Calculations on Ba₄Hf₃ZrS₁₂ (#2) with r2SCAN yield a cell volume V of 493.6 Å³, a number of formula units Z of 1 and a volume per atom of 24.68 Å³. With HSE06, we obtain for In₃As₂ (#166) a cell volume V (hexagonal axes) of 364.9 Å³, a number of formula units Z of 3 and a volume per atom of 24.33 Å³. With r2SCAN, we obtain for SnSi₄ (#12) a unit-cell volume of 453.9 Å³, a number of formula units Z of 4 and a volume per atom of 22.70 Å³. Calculations on RhPt2Ni (P3m1) with PET-OMat-S (machine-learned potential) yield a volume of the unit cell of 57.22 Å³, a number of atoms in the cell of 4 and a volume per atom of 14.30 Å³. With PBEsol, we obtain for AgInSiTe₄ (#82) a cell volume V (Z = 2) of 430.0 Å³. With r²SCAN+rVV10, we obtain for La₂TiWS₆ (#1) a conventional cell volume (80 atoms) of 1672 Å³. With PBE, we obtain for ZrTiN2 (P-6m2) a volume of the conventional unit cell of 43.52 Å³ and a number of formula units Z of 1. With PBEsol, we obtain for CoZnSn₂O₆ (#146) a cell volume V (hexagonal axes, Z = 3) of 339.6 Å³. Calculations on Cr₂Cu₅Ga₃ (#11) with r2SCAN yield a unit cell volume (Z = 6) of 776.4 Å³. Calculations on B2 RbBr with PBEsol yield a cell volume V of 67.53 Å³ and a number of atoms in the cell of 2. Calculations on CaCuP₂O₇ (#14) with RPBE yield a unit-cell volume of 571.6 Å³ and a number of atoms in the cell of 44. With r2SCAN, we obtain for BaYAg₄ (#12) a conventional cell volume (Z = 2) of 308.7 Å³. Calculations on Bi2PdO4 (Pbca) with r2SCAN yield a unit cell volume of 423.9 Å³ and a number of atoms in the cell of 28. With PBEsol, we obtain for Au₃CuSn₄ (#164) a unit cell volume of 171.6 Å³, a number of formula units Z of 1 and a volume per atom of 21.45 Å³. Calculations on YMn₂O₄ (#160) with r2SCAN yield a unit cell volume (hexagonal axes, 21 atoms) of 266.5 Å³. Calculations on RaAl₃Si (#129) with r2SCAN yield a unit cell volume (Z = 2) of 235.3 Å³ and a volume per atom of 23.53 Å³. Calculations on CrF6 (R-3) with r²SCAN+rVV10 yield a unit cell volume (hexagonal axes) of 245.4 Å³ and a number of formula units Z of 3. Calculations on Cd₂HgSnS₄ (#25) with r²SCAN0+SOC yield a unit-cell volume of 216.9 Å³ and a number of atoms in the cell of 8. Calculations on Zr₂RhGe₂ (#12) with r2SCAN yield a unit cell volume of 354.6 Å³, a number of formula units Z of 4 and a volume per atom of 17.73 Å³. With r²SCAN+rVV10, we obtain for LaPoBr (#62) a unit cell volume of 377.9 Å³, a number of formula units Z of 4 and a volume per atom of 31.49 Å³. With PBEsol, we obtain for Ca2ZnO2I2 (C2/m) a cell volume V of 306.8 Å³, a number of formula units Z of 2 and a volume per atom of 21.91 Å³. Calculations on CuZr₂MoN₄ (#5) with r2SCAN yield a volume of the conventional unit cell (128 atoms) of 1582 Å³. Calculations on Cs₂GeOSeS (#12) with r²SCAN+rVV10 yield a conventional cell volume of 769.4 Å³, a number of atoms in the cell of 24 and a volume per atom of 32.06 Å³. Calculations on Li₈HfO₆ (#148) with MACE-MPA-0+D3(BJ) (machine-learned potential) yield a unit-cell volume (hexagonal axes, Z = 3) of 392.5 Å³.